Simulation summary

BaOs2O6 (P-31m) by HSE06 => calculated band gap 0.0 eV
chalcopyrite InAlAs2 (I-42d), interstitial As by HSE06 (remark: further charges may be stable) => transition level above valence band (+3/+1) 0.07 eV, transition level below conduction band (+3/+1) 1.57 eV, transition level above valence band (+1/0) 0.89 eV, transition level below conduction band (+1/0) 0.75 eV, transition level above valence band (0/-1) 1.09 eV, transition level below conduction band (0/-1) 0.55 eV